First-principles data

According to crystal optics for second-harmonic generation (r2SCAN's bands, shifted to HSE06's gap), RbHTeO3 (P1) (wavelength: 1064) has a walk-off of the best phase-matched direction at 1064 nm of 4.3 degrees, a birefringence at 1064 nm of 0.137 and a shortest phase-matched harmonic of 263 nm. According to crystal optics for second-harmonic generation (r2SCAN's bands, shifted to HSE06's gap), PZT 50/50 (R3) (wavelength: 1064) has a walk-off of the best phase-matched direction at 1064 nm of 0.7 degrees, a birefringence at 1064 nm of 0.086 and a shortest phase-matched harmonic of 525 nm. At the crystal optics for second-harmonic generation (r2SCAN's bands, shifted to HSE06's gap) level, Sn(TeO3)2 (P2_1) (wavelength: 1064) shows a walk-off of the best phase-matched direction at 1064 nm of 4.3 degrees, a birefringence at 1064 nm of 0.141 and a shortest phase-matched harmonic of 316 nm. According to crystal optics for second-harmonic generation (r2SCAN's bands, shifted to HSE06's gap), Li2Al2SiS6 (Fdd2) (wavelength: 1064) has a walk-off of the best phase-matched direction at 1064 nm of 1.1 degrees, a birefringence at 1064 nm of 0.064 and a shortest phase-matched harmonic of 488 nm.